Calculated properties

| Formula | Symmetry | Theory | Volume of the conventional unit cell (8 atoms) [Å³] |
|---|---|---|---|
| MgScNO | Pmma | r2SCAN | 98.70 |